Simulation summary

Q: What does SevenNet-l3i5+D3(BJ) (machine-learned potential) give for LiSb3O4Cl2 [Amm2, no. 38]?
A: The cell volume (Z = 2) is 322.8 Å³.